DFT results

Formula, Space group, Functional, ρ_calc [g cm⁻³], Mean nearest-neighbour distance [angstrom], Cell parameter a [angstrom], Length of lattice vector c [angstrom], Average Hf-site bond length (6 nearest neighbors) [angstrom]
CrTi2HfN4, R3m, DFT-PBEsol, 8.258, 2.109, 3.043, 28.75, 2.187